Crystal & Symmetry & Theory & Result \\
\hline
Ba6ZrSe5S3 & Fmm2 & DFT-PBEsol & conventional cell volume 2050 Å³; number of atoms in the cell 60; volume per atom 34.16 Å³ \\
HfRuGa & P-62m & DFT (r2SCAN) & volume of the conventional unit cell (9 atoms) 144.3 Å³ \\
B20 manganese monosilicide & - & rVV10 & volume of the unit cell 93.20 Å³; number of formula units Z 4 \\
MgAl$_2$Te$_4$ & I$\bar{4}$, tetragonal & r²SCAN+rVV10 & cell volume V 452.2 Å³; number of formula units Z 2; volume per atom 32.30 Å³ \\
ThHf2Se6 & P-31m & r²SCAN+rVV10 & cell volume V 251.5 Å³; number of formula units Z 1; volume per atom 27.94 Å³ \\
Y$_2$Cu$_2$Ga & Cmmm, orthorhombic & SevenNet-l3i5 (machine-learned potential) & conventional cell volume (10 atoms) 200.5 Å³; volume per atom 20.05 Å³ \\
Nb$_4$Rh$_4$Ga$_2$BiSb & I$\bar{4}$, tetragonal & DFT (r2SCAN) & cell volume (24 atoms) 452.8 Å³ \\
copper titanate & P$\bar{1}$, triclinic & r²SCAN+U & unit-cell volume (Z = 2) 105.7 Å³ \\
YAlNAs & P3m1, trigonal & DFT-PBEsol & unit cell volume (Z = 1) 80.06 Å³; volume per atom 20.01 Å³ \\
Ni4In5Sn3 & P-43m & hybrid DFT (HSE06) & conventional cell volume (Z = 1) 233.5 Å³ \\
KScS2 & P-3m1 & SCAN & cell volume V 92.40 Å³; number of formula units Z 1 \\
Sr4Ca2PbSnO2 & P4/mmm & DFT (r2SCAN) & unit cell volume 258.3 Å³; number of atoms in the cell 10 \\